Formula, Space group, System, Theory, Remark, Surface energy σ [J/m2]
hexagonal Mg3Y3Pt2Al, P-62m, "(10-10) surface, 19.3 Å thick", DFT (PBEsol), -, 1.29
hexagonal MoNi2, P6/mmm, "(10-10) surface, 10.5 Å thick", HSE06 hybrid DFT, doubtful: it includes the strain energy of another functional's geometry, 2.71